Computed values

1. Bi3AsSe3 (P21/m): r2SCAN + spin-orbit coupling (remark: The undoped crystal's own electrons and holes change the coefficient by 10 μV/K or more up to 10¹⁹ per cm³ at 300 K, up to 10²⁰ at 600 K and up to 10²⁰ at 900 K, and the second set's often at heavier doping and lower temperature too. Those values, of which some even have their sign reversed, hang on the gap, and on giving electrons and holes the same relaxation time. r2SCAN usually makes a gap too narrow. HSE06 gives these bands a gap of 0.04 eV) σ/τ in the direction of maximum conductivity at zero doping and T = 300 K 2.0 ×10¹⁸ per Ω m s, σ/τ in the direction of maximum conductivity at zero doping and T = 600 K 7.4 ×10¹⁸ per Ω m s, σ/τ in the direction of maximum conductivity at zero doping and T = 900 K 14 ×10¹⁸ per Ω m s, intrinsic conductivity per relaxation time σ/τ at room temperature along the second most conductive axis 0.58 ×10¹⁸ per Ω m s, intrinsic conductivity per relaxation time σ/τ at 600 K along the second most conductive axis 3.1 ×10¹⁸ per Ω m s, intrinsic conductivity per relaxation time σ/τ at 900 K along the second most conductive axis 8.0 ×10¹⁸ per Ω m s
2. Ti4CoSb2 (I4/mcm): r2SCAN meta-GGA B0 95 GPa
3. RbMg4P2As (P4/mmm): DFT (PBEsol) B0 29 GPa
4. Ir6NiCo5 (Immm, #71): r2SCAN meta-GGA electronic density of states at the Fermi level N(EF) 0.76 per eV per atom